Calculated properties

- Ba1 O6 Ta1 V1 [P3]: DFT-r2SCAN field gradient Vzz (Ba) -7.12 ×10²¹ V/m², field gradient's asymmetry (Ba) 0.00, quadrupole coupling size (Ba) 40.6 MHz, highest NQR line (Ba) 20.3 MHz, field gradient Vzz (Ta) 12.6 ×10²¹ V/m², field gradient's asymmetry (Ta) 0.00
- RbPa(BO3)2 [C2/c]: DFT-r2SCAN field gradient Vzz (Rb) 4.54 ×10²¹ V/m², field gradient's asymmetry (Rb) 0.07, quadrupole coupling size (Rb) 14.7 MHz, highest NQR line (Rb) 7.34 MHz, field gradient Vzz (Pa) 10.4 ×10²¹ V/m², field gradient's asymmetry (Pa) 0.21
- Cl6 In1 Na1 Zn1 [P-31c]: r²SCAN+rVV10 field gradient Vzz (Cl) -11.0 ×10²¹ V/m², field gradient's asymmetry (Cl) 0.59, quadrupole coupling size (Cl) 21.8 MHz, highest NQR line (Cl) 11.5 MHz
- Ba3 Br4 Eu1 F4 [P4mm]: r²SCAN+rVV10 field gradient Vzz (Eu) 6.18 ×10²¹ V/m², field gradient's asymmetry (Eu) 0.00, quadrupole coupling size (Eu) 135 MHz, highest NQR line (Eu) 40.5 MHz
- As1 Ga1 O4 [I41md]: DFT-r2SCAN field gradient Vzz (Ga) 3.75 ×10²¹ V/m², field gradient's asymmetry (Ga) 0.23, quadrupole coupling size (Ga) 15.5 MHz, highest NQR line (Ga) 7.82 MHz, field gradient Vzz (As) 11.6 ×10²¹ V/m², field gradient's asymmetry (As) 0.02
- Au4 Pd2 Sr1 [I4/mmm]: DFT-r2SCAN field gradient Vzz (Sr) 1.36 ×10²¹ V/m², field gradient's asymmetry (Sr) 0.00, quadrupole coupling size (Sr) 10.0 MHz, highest NQR line (Sr) 1.67 MHz, field gradient Vzz (Pd) -3.38 ×10²¹ V/m², field gradient's asymmetry (Pd) 0.00
- Hf1 Mo1 Ta4 [C2/m]: DFT-r2SCAN field gradient Vzz (Hf) -4.99 ×10²¹ V/m², field gradient's asymmetry (Hf) 0.15, quadrupole coupling size (Hf) 407 MHz, highest NQR line (Hf) 87.0 MHz, field gradient Vzz (Mo) 3.35 ×10²¹ V/m², field gradient's asymmetry (Mo) 0.13
- Co2 Fe1 Mn1 [P4/mmm]: DFT-r2SCAN field gradient Vzz (Mn) 0.05 ×10²¹ V/m², field gradient's asymmetry (Mn) 0.00, quadrupole coupling size (Mn) 0.366 MHz, highest NQR line (Mn) 0.110 MHz, field gradient Vzz (Fe) 0.79 ×10²¹ V/m², field gradient's asymmetry (Fe) 0.00
- YPd3Au4 [I4/mmm]: DFT-r2SCAN field gradient Vzz (Y) -2.39 ×10²¹ V/m², field gradient's asymmetry (Y) 0.00
- Ca2 O4 Rh1 [Pbam]: DFT-r2SCAN field gradient Vzz (Ca) 3.60 ×10²¹ V/m², field gradient's asymmetry (Ca) 0.73, quadrupole coupling size (Ca) 3.55 MHz, highest NQR line (Ca) 0.718 MHz, field gradient Vzz (Rh) -1.14 ×10²¹ V/m², field gradient's asymmetry (Rh) 0.58
- FeCo4Ir15 [P4/mmm]: DFT-r2SCAN field gradient Vzz (Fe) -0.45 ×10²¹ V/m², field gradient's asymmetry (Fe) 0.00
- DyRu2Si2 [I4/mmm]: DFT-r2SCAN field gradient Vzz (Ru) 6.14 ×10²¹ V/m², field gradient's asymmetry (Ru) 0.00, quadrupole coupling size (Ru) 68.3 MHz, highest NQR line (Ru) 20.5 MHz, field gradient Vzz (Si) 2.19 ×10²¹ V/m², field gradient's asymmetry (Si) 0.00